Calculated properties

Hf4N3 [C2/m]; DFT-r2SCAN; volume of the unit cell: 184.9 Å³; number of formula units Z: 2; volume per atom: 13.21 Å³
Hg2STe [P3m1]; PET-OMAD-S (machine-learned potential); volume of the unit cell: 119.5 Å³; number of atoms in the cell: 4
K2TlInO4 [R-3m]; DFT-r2SCAN; volume of the unit cell (hexagonal axes): 361.9 Å³; number of formula units Z: 3; volume per atom: 15.08 Å³
K2Si2O5 [Cc]; DFT-PBEsol; volume of the unit cell (108 atoms): 1664 Å³
Ra3Ba2Zr3O11 [P4mm]; DFT-r2SCAN; volume of the unit cell: 320.7 Å³; number of atoms in the cell: 19
B5C2N5 [Pmma]; DFT-r2SCAN; volume of the unit cell (Z = 6): 683.3 Å³
MgZn3O4 [P-43m]; rigid-ion Morse (force field); volume of the unit cell: 94.14 Å³; number of formula units Z: 1
PdPtGe [P4/nmm]; DFT-r2SCAN; volume of the unit cell (6 atoms): 95.30 Å³
VTe2 [P63mc]; r²SCAN+rVV10; volume of the unit cell: 159.0 Å³; number of formula units Z: 2
Li4Ca3V2N6 [C2/m]; DFT-r2SCAN; volume of the unit cell: 352.8 Å³; number of formula units Z: 2; volume per atom: 11.76 Å³
B2 LuAg; DFT-r2SCAN; volume of the unit cell: 44.50 Å³; number of formula units Z: 1
HfSnO4 [Cmmm]; SevenNet-0 (machine-learned potential); volume of the unit cell (12 atoms): 151.8 Å³; volume per atom: 12.65 Å³
KSrSb [P4/nmm]; DFT-r2SCAN; volume of the unit cell: 265.8 Å³; number of atoms in the cell: 6
rhombohedral LaAlO3; r²SCAN0; volume of the unit cell (hexagonal axes): 321.9 Å³; number of atoms in the cell: 30
Cs3Ir2O8 [R-3m]; DFT-r2SCAN; volume of the unit cell (hexagonal axes): 830.7 Å³; number of atoms in the cell: 39; volume per atom: 21.30 Å³
Ni2Au2Sn3 [Amm2]; DFT-PBEsol; volume of the unit cell (14 atoms): 261.0 Å³